At the r²SCAN+rVV10 level, TlCs₂AsBr₆ in No. 225 shows a mean net atomic charge of Cs from Bader analysis of 0.88 e, a mean net atomic charge of Tl from Bader analysis of 0.68 e, a mean net atomic charge of As from Bader analysis of 1.02 e and a mean net atomic charge of Br from Bader analysis of -0.58 e.

According to DFT (r2SCAN), orthorhombic Th$_2$LaLiN$_4$ in Cmcm, No. 63 has a mean net atomic charge of Li from Bader analysis of 0.84 e, a mean net atomic charge of La from Bader analysis of 1.88 e, a mean net atomic charge of Th from Bader analysis of 2.35 e and a mean net atomic charge of N from Bader analysis of -1.85 e.

According to r²SCAN+rVV10, rhombohedral CdRb$_3$Cs$_3$I$_8$ in R-3m, No. 166 has a mean net atomic charge of Cs from Bader analysis of 0.82 e, a mean net atomic charge of Rb from Bader analysis of 0.83 e, a mean net atomic charge of Cd from Bader analysis of 0.94 e and a mean net atomic charge of I from Bader analysis of -0.74 e.

At the r²SCAN+rVV10 level, triclinic C$_{22}$H$_{23}$ClN$_2$O$_3$ in P1, No. 1 shows a mean net atomic charge of C from Bader analysis of 0.23 e, a mean net atomic charge of H from Bader analysis of 0.04 e, a mean net atomic charge of O from Bader analysis of -1.13 e, a mean net atomic charge of N from Bader analysis of -1.18 e and a mean net atomic charge of Cl from Bader analysis of -0.22 e.

According to r²SCAN+U, triclinic Co$_4$Sr$_3$BaO$_{12}$ in P1, No. 1 has a mean net atomic charge of Ba from Bader analysis of 1.63 e, a mean net atomic charge of Sr from Bader analysis of 1.67 e, a mean net atomic charge of Co from Bader analysis of 1.61 e and a mean net atomic charge of O from Bader analysis of -1.09 e.

At the DFT (r2SCAN) level, tetragonal magnesium thiogallate in P-42m, No. 111 shows a mean net atomic charge of Mg from Bader analysis of 1.68 e, a mean net atomic charge of Ga from Bader analysis of 1.33 e and a mean net atomic charge of S from Bader analysis of -1.08 e.

At the DFT (r2SCAN) level, TlGaP4O12 in C2/m shows a mean net atomic charge of Tl from Bader analysis of 0.89 e, a mean net atomic charge of Ga from Bader analysis of 2.15 e, a mean net atomic charge of P from Bader analysis of 3.88 e and a mean net atomic charge of O from Bader analysis of -1.55 e.

According to DFT (r2SCAN), orthorhombic Pt$_5$IrMg$_6$ in Cmmm, No. 65 has a mean net atomic charge of Mg from Bader analysis of 1.62 e, a mean net atomic charge of Ir from Bader analysis of -1.71 e and a mean net atomic charge of Pt from Bader analysis of -1.61 e.

According to r²SCAN+rVV10, AgICl5 in P-1 has a mean net atomic charge of Ag from Bader analysis of 0.84 e, a mean net atomic charge of I from Bader analysis of 1.16 e and a mean net atomic charge of Cl from Bader analysis of -0.40 e.

According to r²SCAN+rVV10, rhombohedral InBi$_3$Se$_6$ in R3m, No. 160 has a mean net atomic charge of Bi from Bader analysis of 1.10 e, a mean net atomic charge of In from Bader analysis of 1.20 e and a mean net atomic charge of Se from Bader analysis of -0.75 e.

At the DFT (r2SCAN) level, rhombohedral HfAc$_2$P$_2$N$_6$ in R-3m, No. 166 shows a mean net atomic charge of Ac from Bader analysis of 2.15 e, a mean net atomic charge of Hf from Bader analysis of 2.55 e, a mean net atomic charge of P from Bader analysis of 2.77 e and a mean net atomic charge of N from Bader analysis of -2.06 e.

According to DFT (r2SCAN), orthorhombic VNb$_2$Ti$_2$B$_6$ in Cmmm, No. 65 has a mean net atomic charge of Ti from Bader analysis of 1.40 e, a mean net atomic charge of Nb from Bader analysis of 0.92 e, a mean net atomic charge of V from Bader analysis of 1.30 e and a mean net atomic charge of B from Bader analysis of -0.99 e.

According to DFT (r2SCAN), CsKThF6 in P-31c has a mean net atomic charge of Cs from Bader analysis of 0.94 e, a mean net atomic charge of K from Bader analysis of 0.91 e, a mean net atomic charge of Th from Bader analysis of 2.96 e and a mean net atomic charge of F from Bader analysis of -0.80 e.

At the DFT (r2SCAN) level, Sc6Pd5Ge in Immm shows a mean net atomic charge of Sc from Bader analysis of 1.59 e, a mean net atomic charge of Pd from Bader analysis of -1.59 e and a mean net atomic charge of Ge from Bader analysis of -1.56 e.

According to r²SCAN+U+rVV10, hexagonal V$_2$Tl$_3$Br$_9$ in P6$_3$/mmc, No. 194 has a mean net atomic charge of Tl from Bader analysis of 0.75 e, a mean net atomic charge of V from Bader analysis of 1.61 e and a mean net atomic charge of Br from Bader analysis of -0.61 e.

At the DFT (r2SCAN) level, monoclinic Pt$_4$Pd$_5$V$_2$ in P2/m, No. 10 shows a mean net atomic charge of V from Bader analysis of 1.25 e, a mean net atomic charge of Pd from Bader analysis of -0.04 e and a mean net atomic charge of Pt from Bader analysis of -0.58 e.

According to DFT (r2SCAN), tetragonal Zn$_3$PtSr$_2$Ge$_4$ in P-4m2, No. 115 has a mean net atomic charge of Sr from Bader analysis of 1.39 e, a mean net atomic charge of Pt from Bader analysis of -1.05 e, a mean net atomic charge of Zn from Bader analysis of 0.05 e and a mean net atomic charge of Ge from Bader analysis of -0.47 e.

At the r²SCAN+U level, trigonal RuCoAsO$_6$ in P-31c, No. 163 shows a mean net atomic charge of Co from Bader analysis of 1.52 e, a mean net atomic charge of Ru from Bader analysis of 2.12 e, a mean net atomic charge of As from Bader analysis of 2.85 e and a mean net atomic charge of O from Bader analysis of -1.08 e.

According to DFT (r2SCAN), rock-salt vanadium nitride has a mean net atomic charge of V from Bader analysis of 1.70 e and a mean net atomic charge of N from Bader analysis of -1.70 e.

At the r²SCAN+rVV10 level, monoclinic C$_{10}$H$_{22}$MgO$_2$ in C2/c, No. 15 shows a mean net atomic charge of Mg from Bader analysis of 1.67 e, a mean net atomic charge of H from Bader analysis of 0.00 e, a mean net atomic charge of C from Bader analysis of 0.07 e and a mean net atomic charge of O from Bader analysis of -1.19 e.

According to DFT (r2SCAN), DyTc2 in P63/mmc has a mean net atomic charge of Dy from Bader analysis of 1.41 e and a mean net atomic charge of Tc from Bader analysis of -0.71 e.

At the DFT (r2SCAN) level, tetragonal Mg$_2$CaSrF$_8$ in I-4, No. 82 shows a mean net atomic charge of Sr from Bader analysis of 1.72 e, a mean net atomic charge of Ca from Bader analysis of 1.71 e, a mean net atomic charge of Mg from Bader analysis of 1.79 e and a mean net atomic charge of F from Bader analysis of -0.88 e.

According to DFT (r2SCAN), triclinic Tl$_2$U$_3$O$_{14}$Te$_2$ in P-1, No. 2 has a mean net atomic charge of Tl from Bader analysis of 0.86 e, a mean net atomic charge of U from Bader analysis of 3.05 e, a mean net atomic charge of Te from Bader analysis of 2.40 e and a mean net atomic charge of O from Bader analysis of -1.12 e.

According to DFT (r2SCAN), Cu4AuZn in P6/mmm has a mean net atomic charge of Cu from Bader analysis of 0.06 e, a mean net atomic charge of Au from Bader analysis of -0.66 e and a mean net atomic charge of Zn from Bader analysis of 0.41 e.

According to DFT (r2SCAN), orthorhombic In$_4$PtIrLa$_2$ in Amm2, No. 38 has a mean net atomic charge of La from Bader analysis of 1.46 e, a mean net atomic charge of Ir from Bader analysis of -1.58 e, a mean net atomic charge of Pt from Bader analysis of -1.58 e and a mean net atomic charge of In from Bader analysis of 0.06 e.

According to r²SCAN+rVV10, monoclinic La$_6$CN$_2$ in C2/m, No. 12 has a mean net atomic charge of La from Bader analysis of 0.93 e, a mean net atomic charge of C from Bader analysis of -1.98 e and a mean net atomic charge of N from Bader analysis of -1.82 e.

At the DFT (r2SCAN) level, tetragonal Pt$_9$Mn$_2$W in P4/mmm, No. 123 shows a mean net atomic charge of W from Bader analysis of 1.45 e, a mean net atomic charge of Mn from Bader analysis of 1.11 e and a mean net atomic charge of Pt from Bader analysis of -0.41 e.

According to DFT (r2SCAN), Yb2Fe3Si5 in P4/mnc has a mean net atomic charge of Yb from Bader analysis of 1.36 e, a mean net atomic charge of Fe from Bader analysis of -0.32 e and a mean net atomic charge of Si from Bader analysis of -0.35 e.

At the DFT (r2SCAN) level, orthorhombic Ga$_2$Ni$_3$Fe$_3$ in Pmmm, No. 47 shows a mean net atomic charge of Fe from Bader analysis of 0.25 e, a mean net atomic charge of Ni from Bader analysis of -0.36 e and a mean net atomic charge of Ga from Bader analysis of 0.17 e.

At the DFT (r2SCAN) level, tetragonal Au$_2$USi$_2$ in I4/mmm, No. 139 shows a mean net atomic charge of U from Bader analysis of 1.61 e, a mean net atomic charge of Au from Bader analysis of -0.84 e and a mean net atomic charge of Si from Bader analysis of 0.03 e.

At the r²SCAN+rVV10 level, orthorhombic BiSbS$_3$ in Pnma, No. 62 shows a mean net atomic charge of Bi from Bader analysis of 1.36 e, a mean net atomic charge of Sb from Bader analysis of 1.28 e and a mean net atomic charge of S from Bader analysis of -0.88 e.

At the DFT (r2SCAN) level, monoclinic CrCsP$_2$S$_7$ in C2, No. 5 shows a mean net atomic charge of Cs from Bader analysis of 0.87 e, a mean net atomic charge of Cr from Bader analysis of 1.42 e, a mean net atomic charge of P from Bader analysis of 1.60 e and a mean net atomic charge of S from Bader analysis of -0.78 e.